With r2SCAN meta-GGA, we obtain for NaAg4F5 [I4/m] a hull distance of 7 meV/atom, an E_coh per atom of 3.21 eV/atom and a density ρ of 6.66 g/cm3.

With DFT (PBEsol), we obtain for Mg3ZnO4 [Pmmm] (+2.4% equibiaxial strain in (001)) an energy relative to the unstrained structure of 11.44 meV/atom and an average in-plane stress (tensile positive) of 8.133 GPa.

Calculations on Mg2FeTaO6 [R3] with r²SCAN+U (remark: without LO-TO splitting) yield a highest Γ-point phonon frequency of 793 1/cm.

Calculations on Ca2HfZrN4 [P2/m] with r²SCAN + spin-orbit coupling (remark: The undoped crystal's own electrons and holes change the coefficient by 10 μV/K or more up to 10¹⁸ per cm³ at 900 K, and the second set's often at heavier doping and lower temperature too. Those values hang on the gap, and on giving electrons and holes the same relaxation time. r2SCAN usually makes a gap too narrow. HSE06 gives these bands a gap of 1.37 eV) yield an undoped electrical conductivity over relaxation time along the best-conducting direction at 600 K of 0.0027 ×10¹⁸ per Ω m s, an undoped electrical conductivity over relaxation time along the best-conducting direction at 900 K of 0.071 ×10¹⁸ per Ω m s, an undoped σ/τ along the second-best conducting axis at 600 K of 0.0026 ×10¹⁸ per Ω m s, an undoped σ/τ along the second-best conducting axis at 900 K of 0.069 ×10¹⁸ per Ω m s, a smallest principal value of intrinsic σ/τ at 600 K of 0.0020 ×10¹⁸ per Ω m s and a smallest principal value of intrinsic σ/τ at 900 K of 0.055 ×10¹⁸ per Ω m s.

Calculations on a-Ga19Te81 with r²SCAN with HSE06's shift (remark: a learned potential made the glass) yield a refractive index n at λ = 1550 nm of 4.334.

Calculations on IrAuB [Fddd] with r2SCAN meta-GGA yield a lightness (L*) of 76, an a* value of 1, a CIE b* of 2 and a CIE 1976 a,b chroma of 2.

With r²SCAN+rVV10 with HSE06 band edges, we obtain for R-3m KErS2(10-14) on P21 Te2O5(001) (remark: 4f levels left out) a VBM of KErS2 relative to Te2O5 of 2.36 eV and a CBM of KErS2 relative to Te2O5 of 2.23 eV.

Calculations on FePt2Au [P4/mmm] with r2SCAN meta-GGA (remark: metallic, and in good metals electrons carry most of the heat) yield a B/G of 3.84, a longitudinal wave velocity of 3.94 km/s, a transverse elastic wave velocity v_t of 1.73 km/s, a mean sound speed of 1.95 km/s, a Debye temperature θ_D of 235 K and a theoretical minimum κ_L of 0.67 W/(m·K).

With r²SCAN+rVV10, we obtain for Cs2LaCeSe4 [P-3m1] a magnetic moment of 0.0 μB/atom.

With EAM (force field), we obtain for FePd2Cu [P4/mmm] an elastic modulus C44 of 76.76 GPa, a Poisson's ratio from the Hill-averaged bulk and shear moduli of 0.369, a longitudinal acoustic velocity (polycrystalline average) of 4.706 km/s, a S-wave velocity of the polycrystalline material of 2.145 km/s and a θ_D^el of 303.0 K.

Calculations on WMoSe3S [P-6m2] with r²SCAN and r²SCAN+rVV10 yield a static dielectric constant κ of 12.

With r2SCAN meta-GGA, we obtain for Mg4CuAu [I422] a K_0 of 66 GPa.